Simulation summary

RbPtUS3 (rubidium platinum uranium sulfide) (Cmcm)
functional: DFT-r2SCAN
remark: One compound that might be among its lowest competing phases, Rb2Pt4U6S17 (structure by analogy, space group P4/mnc, with 58 atoms in its primitive cell), went uncalculated, so the energy above the hull may be too low
E above hull: 37 meV/atom

NaPaBr6 (sodium protactinium bromide) (C2/m)
functional: r2SCAN+rVV10
E above hull: 0.0 meV/atom
crystal binding energy relative to isolated atoms: 3.75 eV atom⁻¹
crystal density: 4.51 g/cm^3
heat of formation with spin-orbit effects included: -1.649 eV atom⁻¹